Calculated properties

crystal  symmetry  functional  result
LuCoC  P4$_2$/mmc, #131  DFT (r2SCAN)  principal component of the electric field gradient at the lutetium site -7.11 ×10²¹ V/m²; EFG asymmetry parameter η at the Lu site 0.05; magnitude of the Lu quadrupole coupling constant 600 MHz; max. NQR freq. (Lu) 129 MHz; principal component of the electric field gradient at the cobalt site -11.8 ×10²¹ V/m²; EFG asymmetry parameter η at the Co site 0.13
PtAgSb$_6$  C2/m, #12  r²SCAN+rVV10  principal component of the electric field gradient at the silver site 2.72 ×10²¹ V/m²